La0.5Y0.5Sc0.75In0.25O3/CaSnO3 heterojunction, (001) orientation, at the in-plane lattice constant of SrTiO3 by a dielectric-dependent hybrid + spin-orbit coupling → valence band discontinuity ΔEv (positive if higher in La0.5Y0.5Sc0.75In0.25O3) 0.923 eV, calculated band gap of La0.5Y0.5Sc0.75In0.25O3 6.597 eV, calculated band gap of CaSnO3 5.189 eV
Ga7AuSr2 (P4mm, no. 99) by r2SCAN → N(EF) including spin-orbit coupling 0.28 per eV per atom